Crystal & Symmetry & Method & Result \\
\hline
BiC2FrO6 & #15 & DFT (r2SCAN) & volume of the conventional unit cell 648.8 Å³; number of formula units Z 4 \\
Ga4NP2Sb & #160 & DFT (LDA) & volume of the conventional unit cell (hexagonal axes) 464.3 Å³; number of formula units Z 3 \\
TaPt7 & C2/m & SCAN & volume of the conventional unit cell (Z = 2) 239.7 Å³ \\
GeO8Ti2Zr & #2 & DFT (PBE) & volume of the conventional unit cell (Z = 1) 132.6 Å³ \\
B2Er2K2O10Se & #14 & DFT (r2SCAN) & cell volume (34 atoms) 406.6 Å³ \\
LiFe(PO4)(OH) & P-1 & r2SCAN+U & cell volume 175.3 Å³; number of formula units Z 2 \\
GeSb2Se4SnTe & #8 & PET-OMat-S (machine-learned potential) & unit cell volume (Z = 2) 530.2 Å³; volume per atom 29.46 Å³ \\
SnGeSi2H4 & Pm & DFT (r2SCAN) & unit cell volume 154.6 Å³; number of atoms in the cell 8; volume per atom 19.33 Å³ \\